DFT results

Compound & Space group & Case & Functional & Remark & Surface IP [eV] \\
\hline
huntite-type SmFe3(BO3)4 (11-23) & - & O-terminated, with 2 O and B beneath, from the bulk band edges & r2SCAN+U & 4f levels left out & 6.9 \\
strontium vanadium oxide SrV3O9 & C2221, no. 20 & (010) slab, terminated by 2 O, with 2 V beneath, from the bulk band edges & r2SCAN meta-GGA & - & 8.5 \\
BaZn3(BO3)2F2 (0001) & P-3, no. 147 & Zn-terminated, with BO3 beneath, from the bulk band edges & r2SCAN meta-GGA & - & 6.2 \\
cadmium ruthenium oxide Cd2Ru2O7 & Fd-3m, no. 227 & (110) slab & r2SCAN meta-GGA & - & 5.9 \\
barium tantalum molybdenum oxide Ba2TaMoO6 & Fm-3m, no. 225 & (100) slab, Ba2O2-terminated, with TaMoO4 beneath, from the bulk band edges & r2SCAN+U & - & 2.2 \\
Hf2Sn3S9Se & Cm, no. 8 & 2D form, 1 layer & TASK & - & 6.7 \\
SrBi2B4O10 (010) & P-1, no. 2 & terminated by half a plane of O, with B beneath, from the bulk band edges & HSE06 hybrid DFT & - & 6.7 \\
Cu2SiTe3 (11-1) & Cc, no. 9 & terminated by 2 Cu, with Te beneath, from the bulk band edges & HSE06 hybrid DFT & - & 5.1 \\
yttrium manganese aluminum oxide YMnAlO5 & Pbam, no. 55 & (101) slab, terminated by half a plane of O, with half a plane of Al, half a plane of Al, YO4, half a plane of O and 2 Mn beneath, from the bulk band edges & r2SCAN+U & - & 6.8 \\
Sr2FeSbO6 & I4/m & (001) surface, ending in FeSbO4 over Sr2O2, from the bulk band edges & r2SCAN+U & - & 5.9 \\
SrAlSiH (11-20) & P3m1, no. 156 & 16.8 Å film & GGA-PBEsol & - & 4.1 \\
Si(CN2)2 & Pn-3m & (111) surface & r2SCAN meta-GGA & - & 4.7 \\
rubidium cobalt nickel sulfide Rb2Co2NiS4 & Fmmm, no. 69 & (110) slab, 4.9 Å film & HSE06 hybrid DFT & - & 3.3 \\
CuZn(OH)3Cl (010) & P21/m, no. 11 & terminated by half a plane of H, with half a plane of O, half a plane of Cu, half a plane of O, half a plane of H and ZnOHCl beneath, from the bulk band edges & r2SCAN+rVV10 & - & 6.0 \\
Sc7Cl12 & R3 & (11-20) surface, ending in Cl over Cl and Cl, from the bulk band edges & r2SCAN meta-GGA & - & 4.4 \\
yttrium indium selenide YInSe3 & Cmc21, no. 36 & (010) slab & r2SCAN+rVV10 & - & 6.5 \\
barium titanium sulfide Ba2TiS4 & Pnma, no. 62 & (001) slab, Ba-terminated, with 2 S beneath, from the bulk band edges & r2SCAN+rVV10 & - & 4.8 \\
CuCdF4 & I4/mcm & (101) surface, ending in F over Cu, from the bulk band edges & r2SCAN meta-GGA & - & 7.6 \\
C16H12CdN10S2 (010) & P-1, no. 2 & H-terminated, with H and C beneath, from the bulk band edges & r2SCAN+rVV10 & - & 5.4 \\
cesium sodium zinc telluride CsNaZnTe2 & C2/c, no. 15 & (22-1) slab & r2SCAN+rVV10 & - & 4.5 \\
terbium copper antimonide Tb3Cu3Sb4 & I-43d, no. 220 & (211) slab, Sb-terminated, with Tb beneath, from the bulk band edges & r2SCAN meta-GGA & 4f levels left out & 4.2 \\
CaSb2F12 & C2, no. 5 & 2D form, 1 layer & r2SCAN+D4 & - & 11.2 \\
LaC6N9 (021) & Cmcm, no. 63 & N-terminated, with 2 C, 2 N, N and 2 C beneath, from the bulk band edges & HSE06 hybrid DFT & - & 8.0 \\
Sr2Mn(PO4)(P2O7) & P21/c, no. 14 & (011) slab, SrO4-terminated, with O beneath, from the bulk band edges & HSE06 hybrid DFT & - & 7.8 \\